First-principles data

crystal; symmetry; system; functional; remark; result
ScCo₅; F4̄3m; -; r²SCAN+SOC; -; orbital moments (spins along a, Sc) -0.014 μB
C4H8ClN; P21/c; -; r²SCAN+rVV10; -; "energy above hull 250 meV/atom; cohesive energy 4.12 eV/atom; density 1.23 g/cm³"
LuMnCo₂; Fm3̄m; -; a learned potential, Reuss's bound at 300 K, on a structure that the potential relaxed and DFT didn't; -; Reuss bulk modulus at 300 K by a learned potential 100.7 GPa
B₆Sb; R3̄m; -; PBEsol; -; volume 10.2 Å³/atom
amorphous Zr69Y31 oxide; -; -; r²SCAN+rVV10; a learned potential made the glass; "harmonic heat capacity (100 K) 0.181 J/(g K); harmonic heat capacity (150 K) 0.283 J/(g K); harmonic heat capacity (200 K) 0.361 J/(g K); harmonic heat capacity (250 K) 0.417 J/(g K); harmonic heat capacity (300 K) 0.457 J/(g K); harmonic heat capacity (400 K) 0.506 J/(g K)"
LiAgIn2Sn2Se8; Imm2; -; AM05; doubtful: it includes the strain energy of another functional's geometry; formation energy -0.52 eV/atom
spinel tin nitride; Fd3̄m; tin monovacancy (V_Sn), Wyckoff 16d, x = 0.5, y = 0.5, z = 0.5, at equilibrium with the competing phases the host would decompose into; r²SCAN with HSE06 band edges; further charges may be stable; "formation energy with Fermi level at valence band top (charge +4) 2.64 eV; formation energy with Fermi level at valence band top (charge +3) 3.13 eV; formation energy with Fermi level at valence band top (charge +2) 3.75 eV; formation energy with Fermi level at valence band top (charge +1) 5.33 eV; formation energy with Fermi level at valence band top (charge 0) 6.73 eV; formation energy with Fermi level at valence band top (charge -1) 8.78 eV"
β-platinum dioxide; Pnnm; oxygen monovacancy (V_O), reservoirs: phases into which the host would decompose; r²SCAN with HSE06 band edges; further charges may be stable; formation energy with Fermi level in mid gap 1.93 eV
sodium hexafluorobismuthate (NaBiF₆); R3̄; -; r2SCAN; -; "field gradient Vzz (Na) -0.35 ×10²¹ V/m²; field gradient's asymmetry (Na) 0.00; quadrupole coupling size (Na) 0.892 MHz; highest NQR line (Na) 0.446 MHz; field gradient Vzz (Bi) -2.82 ×10²¹ V/m²; field gradient's asymmetry (Bi) 0.00"
In4S3; C2/m; -; r2SCAN; -; volume 32.7 Å³/atom
ordered Mg₀.₅Zn₀.₅WN₂; P3̄m1; -; r2SCAN; -; "mean Bader basin volume (Mg) 4.4 Å³; mean Bader basin volume (Zn) 8.3 Å³; mean Bader basin volume (W) 10.8 Å³; mean Bader basin volume (N) 10.9 Å³"
In₄Al₂P₃Sb₂As; R3; -2.25% biaxial strain parallel to (101̄0); PBEsol0; -; theoretical band gap 1.09 eV
BaPd(SO4)2; C2/m; F on O's site, site 4i at 0.36 0 0.03; r²SCAN with HSE06 band edges; -; emission width at 300 K (hole capture at charge 0) 0.58 eV
Co₂FeF₆; P4₂/mnm; -; r²SCAN+U shifted to the HSE06 gap; -; "onset of direct absorption at 1 per μm 4.74 eV; theoretical onset above band gap 1.20 eV; onset of direct absorption at 10 per μm 6.73 eV; direct absorption at 589 nm 0.00 per μm; efficiency of an ideal solar cell 0.5 μm thick by direct absorption 0.0 %"
Rb₃Dy₃PaS₈; R3̄m; -; r²SCAN+rVV10; -; "electrons per atom (filled shells, Rb 4p) 6.0; band centre from the valence band top (filled shells, Rb 4p) -12.11 eV; electrons per atom (filled shells, Dy 5d) 1.8; electrons per atom (filled shells, Pa 6d) 2.4; electrons per atom (filled shells, Pa 5f) 1.8; band centre from the valence band top (filled shells, Pa 5f) -1.30 eV"
Fe3Au; Pm-3n; double counting: fixed, bands: r2scan, kelvin: 600; r²SCAN+DMFT at 600 K with a fixed double counting; -; "magnetic ions' share of the states at the poorer edge of the gap by DMFT, taken as 0 if there is no gap or a wide band sets it 0.00 %; mean lasting moment of the Fe atoms by DMFT 2.28 μB"
Ba2CaPdO6; Fm-3m; -; r2SCAN; -; "wavelength (dip in reflectance) 680 nm; reflectance (dip in reflectance) 2 %"
dipotassium rhodizonate (KC₃O₃); -; -; r2SCAN; -; "shear modulus 8.1 GPa; Young's modulus 21.6 GPa; Poisson ratio 0.33; density 2.05 g/cm³; hydrostatic bulk modulus 18.6 GPa; universal anisotropy index 2.2"
K₂SiSeS₂; C2/m; -; r²SCAN+rVV10; -; "electron mass (along b) 0.64 m_e; electron mass (at 18° from [101]) 0.68 m_e; electron mass (at 6° from [10−1]) 2.7 m_e"
BaYAu₂; P4/mmm; -; LDA+SOC; doubtful; density of states within about 0.2 eV of the Fermi level 0.772 states/eV per atom
ordered YAl₀.₅In₀.₅O₃; Cm; -; HSE06; -; lowest optical phonon at the zone centre (negative if imaginary) 86.30 cm⁻¹
Ga(010) coating on BaF₂(111); -; -; r²SCAN+rVV10 with HSE06 band edges; -; electron barrier 3.25 eV
barium yttrium oxide (BaY₂O₄); Pnma; -; r2SCAN; -; "elastic constant (C44) 62.0 GPa; elastic constant (C55) 61.7 GPa; elastic constant (C66) 56.6 GPa"
Y3Ir2Ga9; Immm; -; r2SCAN; -; "nearest neighbours (Ga–Ga) 2.54 Å; nearest neighbours (Ir–Ga) 2.59 Å; nearest neighbours (Y–Ir) 3.01 Å; nearest neighbours (Y–Ga) 3.04 Å"